We ran DFT (r2SCAN) on a self-localized hole in tetragonal TaInSr2O6 [I4/m] (remark: The perfect crystal gains by a distortion that a defect or a carrier set off in another calculation, so it is probably unstable at 0 K, and these numbers are for the undistorted form) and found that its level position above the VBM is 1.90 eV and its hopping energy barrier E_hop is 0.26 eV.